First-principles data

r2SCAN + spin-orbit coupling run on Tl2PdBrCl3 (Amm2) finished: valence spin splitting = 0.00 meV, conduction spin splitting = 0.00 meV
r2SCAN+rVV10 run on Ba3GaBi (C2/m) finished: formation energy = -0.7 eV per atom